crystal, space group, case, theory, theoretical band gap [eV]
C13H18ClNO2, P-1, -, HSE06, 3.8
InAs1−xSbx (x = 0.622), F-43m, disordered solid solution, HSE06, 0.2